{"formula": "La4PSbAs2", "sg": "Cmmm, No. 65", "xc": "BLYP", "remark": "doubtful: it includes the strain energy of another functional's geometry", "energy of mixing from La4PAs3 and La4PSb3 in the Cmmm structure [meV/atom]": 6.432}